First-principles data

Crystal; Space group; Functional; Reflectance (λ = 450 nm) [%]; Reflectance (λ = 550 nm) [%]; Reflectance (λ = 633 nm) [%]; Reflectance (λ = 650 nm) [%]
FeCoNiAl; F-43m, cubic; DFT-r2SCAN; 63; 49; 55; 58
Hf2GaN; R-3m, rhombohedral; DFT-r2SCAN; 56; 53; 57; 57
YPt6Ga; P4/mmm; DFT-r2SCAN; 59; 56; 56; 56
CeSi5; Immm, orthorhombic; DFT-r2SCAN; 57; 62; 64; 65
MgZr3C; Cmcm, orthorhombic; DFT-r2SCAN; 41; 40; 51; 53
ZrTiCo; P4/nmm, tetragonal; DFT-r2SCAN; 55; 50; 55; 54
SrNi6Sn6; Immm; DFT-r2SCAN; 47; 47; 49; 49
Y3Pt9GaB2; P-3m1, trigonal; DFT-r2SCAN; 50; 57; 57; 56
Bi2Se; P-3m1; r2SCAN+rVV10; 68; 68; 58; 57
Ca2Pt2Zn15; R-3m; DFT-r2SCAN; 63; 67; 74; 75
MgIr2Al2; P4/mbm; DFT-r2SCAN; 53; 53; 54; 54
Mg3FeAl9Si5; P-62m, hexagonal; DFT-r2SCAN; 64; 60; 54; 54
Ca3Pd2As4; C2/m, monoclinic; DFT-r2SCAN; 42; 41; 44; 43
Y2Ir2Al3; C2/m, monoclinic; DFT-r2SCAN; 43; 47; 52; 53
La3CoAl; C2/m, monoclinic; DFT-r2SCAN; 58; 58; 57; 57
SrIr2PdGa4; R-3m; DFT-r2SCAN; 46; 57; 62; 63
VCr4Al; F-43m, cubic; DFT-r2SCAN; 65; 68; 65; 66
AgSn3Se4; I4/mmm, tetragonal; r2SCAN+rVV10; 61; 53; 53; 52
Ba2Au3GaSb4; P-4m2, tetragonal; r2SCAN+rVV10; 48; 51; 48; 50
Ca2Au4Ga3Al; P-4m2, tetragonal; DFT-r2SCAN; 66; 69; 62; 62
Ti2Rh2Zn3; C2/m, monoclinic; DFT-r2SCAN; 47; 52; 53; 53
YPd2Sn2; P4/nmm; DFT-r2SCAN; 42; 48; 58; 62
Ba2IrInN; P4/mmm, tetragonal; r2SCAN+rVV10; 46; 46; 58; 60
Ta2PdSe4S2; C2/m, monoclinic; r2SCAN+rVV10; 37; 35; 35; 35
InZrTe; P4/nmm, tetragonal; DFT-r2SCAN; 43; 39; 37; 37
HgGeS; Pmmn, orthorhombic; r2SCAN+rVV10; 56; 53; 51; 50
YScSi2; Amm2; DFT-r2SCAN; 44; 42; 41; 41
Tc3Ir; P6_3/mmc, hexagonal; DFT-r2SCAN; 69; 60; 57; 57
LaAu3Zn2; Cmcm; DFT-r2SCAN; 52; 58; 59; 59
YSc3Cu4; P4/mmm, tetragonal; DFT-r2SCAN; 29; 41; 46; 47
HfTiW4; F-43m, cubic; DFT-r2SCAN; 58; 60; 59; 59
Heusler MgPd2In; -; DFT-r2SCAN; 33; 59; 78; 81